[HSE06+SOC] Sr₂ZrGeO₆ in Fm3̄m, #225, electron transport: thermopower at 900 K for a doping level of 1e+18 cm⁻³ = -749 μV K⁻¹, thermopower at 900 K for a doping level of 1e+19 cm⁻³ = -551 μV K⁻¹, thermopower at 900 K for a doping level of 1e+20 cm⁻³ = -355 μV K⁻¹, thermopower at 900 K for a doping level of 1e+21 cm⁻³ = -176 μV K⁻¹
[vdW-DF2] Lu₃O in R3̄c, #167: mean density of states in a window of roughly ±0.2 eV centred on EF = 0.913 states/eV per atom
[r2SCAN] PbTe in Fm3̄m, #225 (remark: a coarse k-mesh leaves it low): high-frequency dielectric constant = 20.6; vs experiment: electronic permittivity = 32.8
[r2SCAN] CaMn₂Bi₂ in P2₁/m, #11, evaluated at temperature T = 300 K: phonon thermal conductivity (κph) = 1.1 W/m·K, lattice thermal conductivity κ_pure of isotopically pure material = 1.1 W/m·K, lattice thermal conductivity including grain-boundary scattering (100 nm grains) = 0.91 W/m·K, lattice thermal diffusivity (D_lat) = 0.75 mm²/s, heat capacity at constant volume (Cv) = 1.52 MJ/(m³ K), heat-capacity-weighted anharmonic linewidth (% of frequency) = 2.9
[r2SCAN] Heusler MgSnNi₂: calculated density = 7.582 g cm⁻³, average nearest-neighbor distance = 2.646 Å, unit cell dimension a = 6.110 Å, mean bond length between the Sn site and its 8 nearest neighbours = 2.646 Å; vs experiment: a = 6.05 Å
[r2SCAN] Pd₈Al₂Sb in C2/m, #12: C44 = 59.6 GPa, C55 = 26.0 GPa, C66 = 61.0 GPa, C15 = -1.8 GPa, C25 = 4.9 GPa, C35 = -1.5 GPa
[LDA] Ca2AgZn4Ge3 in P-4m2, neutral Ag-on-Zn antisite (site 3 of 3), 30-atom cell: mean density of states in a window of roughly ±0.4 eV centred on EF = 0.283 states/eV per atom
[HSE06] MnTiF₆ in Fm3̄m, #225, uniaxially strained by +1% along [111]: minimum optical phonon frequency ω_min at the Γ point (imaginary modes negative) = 14.08 1/cm
[OFR2] In₄Al₃P₄Sb₃ in R3m, #160 (remark: doubtful: it includes the strain energy of another functional's geometry): heat of formation = -0.27 eV per atom
[r2SCAN] Ta₃Ir₂NiZnAl₂ in Amm2, #38: mean density of states in a window of roughly ±0.2 eV centred on EF = 0.299 states/eV per atom
[r2SCAN] KB₆ in Pm3̄m, #221: VRH Poisson's ratio = 0.179, longitudinal wave speed cL in a polycrystal = 11.24 km/s, transverse elastic wave velocity in the polycrystal = 7.030 km/s, θD^el = 1047 K
[r2SCAN] Pd6Ag2Sn in C2/m: Pd-4d N(EF) per eV per Pd atom = 0.32, Ag-4d N(EF) per eV per Ag atom = 0.056, Sn-5s N(EF) per eV per Sn atom = 0.065, Sn-5p N(EF) per eV per Sn atom = 0.41
[r2SCAN] Hf₂IrGa₃ in Cm, #8: heat of formation = -0.65 eV per atom
[HSE06] InAl4PAs4 in R3m, +1.5% uniaxial strain along [0001]: calculated Eg^dir = 1.755 eV
[PBEsol] MgSe in Pmmn, #59: cell volume per atom = 28.1 Å³ per atom
[r2SCAN] BaPt₂ in P6/mmm, #191: absorption cross section per unit volume of a small sphere in water from 400 to 700 nm = 9.0 μm²/μm³, absorption cross section per unit volume of a small sphere in water from 700 to 1350 nm = 1.7 μm²/μm³
[HSE06] Be₃Al₂Si₆O₁₈ beryl, at the r2SCAN geometry (remark: on the structure from r²SCAN): high-frequency dielectric constant = 2.39
[r2SCAN] AgHgF3 in R3c: modulus of rigidity = 14 GPa, Young's modulus of elasticity = 39 GPa
[r²SCAN+rVV10 shifted to the HSE06 gap] GeAs2Se4 in R-3m: refractive index at 589 nm (E ⊥ c) = 5.26, c-axis refractive index at 589 nm = 7.94
[r2SCAN] Ni₉Ga₂Ge in P4/mmm, #123: electron occupation of the 3d subshell per nickel atom = 8.8, Ni 3d-band center vs. EF (occupied states) = -2.01 eV, electron occupation of the 4s subshell per gallium atom = 1.3, Ga 4s-band center vs. EF (occupied states) = -7.40 eV, electron occupation of the 4p subshell per gallium atom = 2.5, Ga 4p-band center vs. EF (occupied states) = -4.35 eV
[r²SCAN+rVV10] KBaI₃ in Cmcm, #63: K-site Vzz = -0.75 ×10²¹ V/m², electric field gradient asymmetry η at the potassium nucleus = 0.74, magnitude of the K quadrupole coupling constant = 1.09 MHz, highest zero-field quadrupole resonance frequency of the K nuclei = 0.594 MHz, Ba-site Vzz = -1.56 ×10²¹ V/m², electric field gradient asymmetry η at the barium nucleus = 0.77
[HSE06] orthorhombic SnWO₄, element: Li: avg. E_bind per interstitial Li atom = 1.51 eV, average lithium insertion voltage = 1.51 V, relative volume change on filling with lithium = 11.5 %, calculated Eg after Li filling = 1.14 eV
[PBEsol] ZnSnPAs in I212121: transverse elastic wave velocity in the polycrystal = 2.670 km/s, θD^el = 308.4 K
[r²SCAN+rVV10] cubic AlAs (110)/perovskite YScO₃ (001): work of separation = 2.03 J/m², shortest distance across the interface = 1.83 Å, dipole potential step across the interface = 1.72 eV